Calculated properties

- alpha-BeCl2 (Ibam), interstitial H, in the growth that favours it most: r2SCAN+rVV10 with HSE06 band edges (remark: further charges may be stable) formation energy at the VBM for charge state +1 -0.60 eV, formation energy at the VBM for charge state 0 3.14 eV, formation energy at the VBM for charge state -1 6.78 eV